Crystal & Symmetry & Method & Result \\
\hline
ScKS$_{4}$ & P4/nbm & HSE06 & calculated VBM–CBM gap 1.57 eV \\
PbSnMg$_{6}$NF & F$\bar{4}$3m & SevenNet-0 (machine-learned potential) & formation energy per atom -0.68 eV/atom \\
CrPdF$_{6}$ & R$\bar{3}$ & r²SCAN+U shifted to the HSE06 gap & calculated energy difference ΔE (absorption onset minus band gap) 0.04 eV; direct absorption onset at α = 10 μm⁻¹ 2.57 eV; α$_{direct}$ at λ = 589 nm 0.00 per μm; ideal solar cell efficiency for a 0.5 μm thick absorber with direct absorption only 13.7 % \\
Zn$_{3}$Au$_{2}$Ba$_{2}$ & C2/m & r2SCAN & N_5d(E$_{F}$) of Ba in states/(eV·Ba atom) 1.09; N_5d(E$_{F}$) of Au in states/(eV·Au atom) 0.074; N_3d(E$_{F}$) of Zn in states/(eV·Zn atom) 0.006 \\